First-principles data

We ran a learned potential, quasi-harmonic to first order, at constant pressure, without any electrons' part, on a structure that the potential relaxed and DFT didn't on BeGa2O4 (I-42d) and found that its MLIP-predicted specific heat at constant pressure at 300 K is 116.2 J/(mol K). When Cu2InGaS4 (I-42m) is calculated with r2SCAN, the phonon contribution to the entropy (T = 50 K) is 30.4 J/(mol K), the phonon contribution to the entropy (T = 100 K) is 86.4 J/(mol K), the phonon contribution to the entropy (T = 200 K) is 180.8 J/(mol K), the phonon contribution to the entropy (T = 298 K) is 250.4 J/(mol K), the phonon contribution to the entropy (T = 600 K) is 382.4 J/(mol K) and the phonon contribution to the entropy (T = 1000 K) is 482.4 J/(mol K). We ran r2SCAN+rVV10 on Cs4TeSe (P4/mmm) and found that its constant-volume heat capacity (Cv, 50 K) is 115.8 J/(mol K), its constant-volume heat capacity (Cv, 100 K) is 139.8 J/(mol K), its constant-volume heat capacity (Cv, 200 K) is 147.0 J/(mol K), its constant-volume heat capacity (Cv, 298 K) is 148.2 J/(mol K), its constant-volume heat capacity (Cv, 600 K) is 149.4 J/(mol K) and its constant-volume heat capacity (Cv, 1000 K) is 149.4 J/(mol K). When Mg4Pd4Si3 (C2/c) is calculated with r2SCAN, the energy above the ground-state hull is 0.0 meV per atom, the cohesive energy is 4.00 eV atom⁻¹, the total DOS at the Fermi energy is 0.22 per eV per atom, the Sommerfeld parameter γ from the bare DOS at EF is 5.7 mJ/(mol K²) and the theoretical density is 5.53 g/cm3. We ran r2SCAN on CaPt2GeSi (P4/nmm) and found that its energy above the ground-state hull is 11 meV per atom, its cohesive energy is 5.32 eV atom⁻¹, its total DOS at the Fermi energy is 0.44 per eV per atom, its Sommerfeld parameter γ from the bare DOS at EF is 5.15 mJ/(mol K²), its theoretical density is 9.77 g/cm3 and its formation energy with SOC is -0.906 eV atom⁻¹. When YPtGe2 (Immm) is calculated with r2SCAN, the energy above the ground-state hull is 0.0 meV per atom, the cohesive energy is 5.33 eV atom⁻¹, the total DOS at the Fermi energy is 0.27 per eV per atom, the Sommerfeld parameter γ from the bare DOS at EF is 2.52 mJ/(mol K²), the theoretical density is 9.23 g/cm3 and the formation energy with SOC is -0.931 eV atom⁻¹. We ran PBEsol+DMFT on the (110) surface of TiNb (Pm-3m) (4.6 Å film) and found that its Sommerfeld constant is 8.180 mJ/(mol K²). When ZrNbNiP (P21/m) is calculated with PBEsol+DMFT, the Sommerfeld constant is 9.400 mJ/(mol K²).